Within r²SCAN, Zr3SnO8 [No. 215] is found to have an entropy of lattice vibrations at 50 K of 11 J/(mol K), an entropy of lattice vibrations at 100 K of 48 J/(mol K), an entropy of lattice vibrations at 200 K of 138 J/(mol K), an entropy of lattice vibrations at 298 K of 220 J/(mol K), an entropy of lattice vibrations at 600 K of 397 J/(mol K) and an entropy of lattice vibrations at 1000 K of 542 J/(mol K). Within r²SCAN, Y6As5Se [No. 12] is found to have a distance to the convex hull of 0.0 meV per atom, a cohesive energy of the solid of 5.37 eV per atom, a density of states at the Fermi level of 0.17 per eV per atom, an unrenormalised electronic heat capacity coefficient of 4.7 mJ/(mol K²) and a volumetric mass density of 5.56 g/cm3. Ni5AuZn6 [No. 65] was studied in r²SCAN, where its distance to the convex hull equals 16 meV per atom, its cohesive energy of the solid equals 3.19 eV per atom, its density of states at the Fermi level equals 0.26 per eV per atom, its unrenormalised electronic heat capacity coefficient equals 7.4 mJ/(mol K²), its volumetric mass density equals 9.97 g/cm3 and its heat of formation with spin-orbit effects included equals -0.239 eV per atom. TaCo2Ni [I-4m2] (+4.5% shear strain between [100] and [001]) was studied in PBEsol+DMFT, where its electronic specific-heat coefficient γ equals 36.676 mJ/(mol K²). Within r²SCAN+rVV10, WMo3Te2S6 [No. 187] is found to have an entropy of lattice vibrations at 50 K of 22 J/(mol K), an entropy of lattice vibrations at 100 K of 79 J/(mol K), an entropy of lattice vibrations at 200 K of 202 J/(mol K), an entropy of lattice vibrations at 298 K of 299 J/(mol K), an entropy of lattice vibrations at 600 K of 493 J/(mol K) and an entropy of lattice vibrations at 1000 K of 643 J/(mol K). Within r²SCAN, SrLaN4 [No. 5] is found to have a distance to the convex hull of 23 meV per atom, a cohesive energy of the solid of 4.97 eV per atom, a density of states at the Fermi level of 0.48 per eV per atom, an unrenormalised electronic heat capacity coefficient of 6.84 mJ/(mol K²) and a volumetric mass density of 5.23 g/cm3. Within PBEsol+DMFT, V2MoO6 [No. 162] is found to have an electronic specific-heat coefficient γ of 79.506 mJ/(mol K²). ScOCl (scandium oxide chloride) [No. 59] was studied in r²SCAN+rVV10, where its CV at 50 K equals 11.4 J/(mol K), its CV at 100 K equals 27.6 J/(mol K), its CV at 200 K equals 50.7 J/(mol K), its CV at 298 K equals 61.2 J/(mol K), its CV at 600 K equals 70.8 J/(mol K) and its CV at 1000 K equals 73.2 J/(mol K). Ba4YZn5 [No. 123] was studied in r²SCAN, where its distance to the convex hull equals 84 meV per atom, its cohesive energy of the solid equals 2.14 eV per atom, its density of states at the Fermi level equals 0.72 per eV per atom, its unrenormalised electronic heat capacity coefficient equals 16.9 mJ/(mol K²) and its volumetric mass density equals 5.16 g/cm3. YMo3B7 [No. 62] was studied in r²SCAN, where its distance to the convex hull equals 0.0 meV per atom, its cohesive energy of the solid equals 6.44 eV per atom, its density of states at the Fermi level equals 0.24 per eV per atom, its unrenormalised electronic heat capacity coefficient equals 6.2 mJ/(mol K²) and its volumetric mass density equals 6.85 g/cm3. Within r²SCAN+rVV10, BiCu2Br6 [No. 12] is found to have a distance to the convex hull of 44 meV per atom, a cohesive energy of the solid of 2.73 eV per atom, a density of states at the Fermi level of 0.46 per eV per atom, an unrenormalised electronic heat capacity coefficient of 9.63 mJ/(mol K²), a volumetric mass density of 5.05 g/cm3 and a heat of formation with spin-orbit effects included of -0.504 eV per atom. Within PBEsol+DMFT, Ti2Ge [No. 140] is found to have an electronic specific-heat coefficient γ of 4.551 mJ/(mol K²). NH4In(C2O4)2·2H2O [No. 180] was studied in r²SCAN+rVV10, where its entropy of lattice vibrations at 50 K equals 36 J/(mol K), its entropy of lattice vibrations at 100 K equals 106 J/(mol K), its entropy of lattice vibrations at 200 K equals 238 J/(mol K), its entropy of lattice vibrations at 298 K equals 346 J/(mol K), its entropy of lattice vibrations at 600 K equals 598 J/(mol K) and its entropy of lattice vibrations at 1000 K equals 830 J/(mol K). TeO3 (tellurium(VI) oxide) [No. 167] (at 4 GPa) was studied in GGA-PBEsol, where its S at 298.15 K equals 64.04 J/(mol K). When TeO3 (R-3c) at ambient pressure is measured, the standard entropy is 63.48 J/(mol K) (298 K). Ni6Cu3Zn [Cm] was studied in r²SCAN, where its distance to the convex hull equals 97 meV per atom, its cohesive energy of the solid equals 4.06 eV per atom, its density of states at the Fermi level equals 0.82 per eV per atom, its unrenormalised electronic heat capacity coefficient equals 19.4 mJ/(mol K²) and its volumetric mass density equals 9.08 g/cm3. Within r²SCAN, YOF (yttrium oxide fluoride) [No. 62] is found to have a CV at 50 K of 8.4 J/(mol K), a CV at 100 K of 26.7 J/(mol K), a CV at 200 K of 51.3 J/(mol K), a CV at 298 K of 61.8 J/(mol K), a CV at 600 K of 71.1 J/(mol K) and a CV at 1000 K of 73.5 J/(mol K). MoPt3 [No. 221] was studied in PBEsol+DMFT, where its electronic specific-heat coefficient γ equals 25.368 mJ/(mol K²). Within r²SCAN, Ti2MnCo [Fm-3m] is found to have a distance to the convex hull of 19 meV per atom, a cohesive energy of the solid of 4.60 eV per atom, a density of states at the Fermi level of 0.28 per eV per atom, an unrenormalised electronic heat capacity coefficient of 2.68 mJ/(mol K²) and a volumetric mass density of 6.75 g/cm3. Ti6IrCo [No. 139] was studied in PBEsol+DMFT, where its electronic specific-heat coefficient γ equals 36.032 mJ/(mol K²). ScAuSi [No. 187] was studied in r²SCAN, where its distance to the convex hull equals 0.0 meV per atom, its cohesive energy of the solid equals 4.84 eV per atom, its density of states at the Fermi level equals 0.12 per eV per atom, its unrenormalised electronic heat capacity coefficient equals 0.81 mJ/(mol K²), its volumetric mass density equals 8.46 g/cm3 and its heat of formation with spin-orbit effects included equals -0.838 eV per atom. Within r²SCAN, PdAu4Sn [No. 12] is found to have a distance to the convex hull of 70 meV per atom, a cohesive energy of the solid of 3.61 eV per atom, a density of states at the Fermi level of 0.32 per eV per atom, an unrenormalised electronic heat capacity coefficient of 4.56 mJ/(mol K²), a volumetric mass density of 15.71 g/cm3 and a heat of formation with spin-orbit effects included of -0.095 eV per atom. Fe2As (diiron arsenide) [No. 129] was studied in r²SCAN, where its CV at 50 K equals 19.2 J/(mol K), its CV at 100 K equals 46.2 J/(mol K), its CV at 200 K equals 65.1 J/(mol K), its CV at 298 K equals 70.2 J/(mol K), its CV at 600 K equals 73.5 J/(mol K) and its CV at 1000 K equals 74.4 J/(mol K). Within PBEsol, harmonic, at constant volume, CaPr2YZn2 [No. 123] (element: Ca) is found to have a harmonic lattice specific heat at 298 K computed with the PBEsol functional of 146.4 J/(mol K). K3In2Bi2 [Immm] was studied in r²SCAN+rVV10, where its distance to the convex hull equals 32 meV per atom, its cohesive energy of the solid equals 2.30 eV per atom, its density of states at the Fermi level equals 0.23 per eV per atom, its unrenormalised electronic heat capacity coefficient equals 3.78 mJ/(mol K²), its volumetric mass density equals 4.66 g/cm3 and its heat of formation with spin-orbit effects included equals -0.415 eV per atom. Within r²SCAN, NbV3W2 [No. 65] is found to have a distance to the convex hull of 62 meV per atom, a cohesive energy of the solid of 6.09 eV per atom, a density of states at the Fermi level of 1.20 per eV per atom, an unrenormalised electronic heat capacity coefficient of 17.04 mJ/(mol K²), a volumetric mass density of 11.47 g/cm3 and a heat of formation with spin-orbit effects included of -0.020 eV per atom. Within PBEsol+DMFT, CaNiZnAl2 [No. 107] is found to have an electronic specific-heat coefficient γ of 6.955 mJ/(mol K²). Within PBEsol+DMFT, WMo [No. 227] is found to have an electronic specific-heat coefficient γ of 3.000 mJ/(mol K²). BaPd3Sn2 [P6mm] was studied in r²SCAN, where its distance to the convex hull equals 42 meV per atom, its cohesive energy of the solid equals 4.13 eV per atom, its density of states at the Fermi level equals 0.40 per eV per atom, its unrenormalised electronic heat capacity coefficient equals 5.70 mJ/(mol K²), its volumetric mass density equals 8.51 g/cm3 and its heat of formation with spin-orbit effects included equals -0.652 eV per atom. Within r²SCAN, Ca2C2I [P-1] is found to have a distance to the convex hull of 37 meV per atom, a cohesive energy of the solid of 4.84 eV per atom, a density of states at the Fermi level of 0.24 per eV per atom, an unrenormalised electronic heat capacity coefficient of 2.85 mJ/(mol K²), a volumetric mass density of 3.39 g/cm3 and a heat of formation with spin-orbit effects included of -0.703 eV per atom. TaNbW4 [No. 164] was studied in r²SCAN, where its distance to the convex hull equals 19 meV per atom, its cohesive energy of the solid equals 7.78 eV per atom, its density of states at the Fermi level equals 0.41 per eV per atom, its unrenormalised electronic heat capacity coefficient equals 5.76 mJ/(mol K²), its volumetric mass density equals 16.97 g/cm3 and its heat of formation with spin-orbit effects included equals -0.066 eV per atom. Within r²SCAN+rVV10, melt-quenched amorphous TeO2–WO3–La2O3 (70 mol% TeO2, 20 mol% WO3, 10 mol% La2O3) (remark: a learned potential made the glass) is found to have a lattice vibrational entropy at 300 K of 2.90 k_B per atom and a zero point energy EZP of 63.2 meV per atom. CoRhP [P4/nmm] was studied in r²SCAN, where its distance to the convex hull equals 47 meV per atom, its cohesive energy of the solid equals 5.12 eV per atom, its density of states at the Fermi level equals 0.55 per eV per atom, its unrenormalised electronic heat capacity coefficient equals 3.93 mJ/(mol K²) and its volumetric mass density equals 9.04 g/cm3.